Simulation summary

With DFT-HSE06, we obtain for orthorhombic CsPbBr$_3$ ([100] axis strained uniaxially by +1.2%) a calculated minimum direct energy gap of 3.860 eV.